Calculated properties

At the SevenNet-0 (machine-learned potential) level, Al5PSb4 (I-4) shows a unit cell volume of 557.6 Å³ and a number of formula units Z of 2.